DFT results

ZrWTi2Si4 (space group Pmmm, #47) | optB88-vdW (remark: doubtful: it includes the strain energy of another functional's geometry) | formation energy -0.24 eV/atom
ordered In0.2Ga0.8As0.2Sb0.8 (space group Cm, #8), neutral gallium vacancy (next to 1 As and 3 Sb), 30-atom cell | DFT-HSE06 | calculated gap between filled and empty levels 0.000 eV
V2Cu3Ni3 (space group Pmmm, #47), +3.6% uniaxial strain along [010], other dimensions held | PBEsol+DMFT | largest lasting moment of a d shell in the paramagnet 2.148 μB | largest instantaneous moment of a d shell 2.693 μB
pyrochlore Sc2Si2O7(110), top layer a half layer of ScSi, then 2 O | DFT-r2SCAN | surface energy 1.41 J/m2
Cs3KRb2O6 (space group Imm2, #44), +2.4% biaxial strain in the (001) plane, other dimensions held | DFT-HSE06 | calculated band gap 3.02 eV
Ag3OF2 (space group Pnma, #62) | DFT-r2SCAN | states at the Fermi level per eV per atom of its element (Ag 4d) 0.34 | states at the Fermi level per eV per atom of its element (O 2p) 0.68 | states at the Fermi level per eV per atom of its element (F 2p) 0.10
Ba3MnN3(10-11) (space group P6_3/m, #176), top layer Ba, then Ba and N | DFT-r2SCAN | work function 2.21 eV
Bi4As3 (space group R-3m, #166), antimony dopant on a bismuth site (3-fold site), 1 in 16 | DFT-PBEsol (remark: doubtful: it relaxed to a cell whose proportions differ from the given one's by over 8%) | density of states within about 0.4 eV of the Fermi level 0.511 states/eV per atom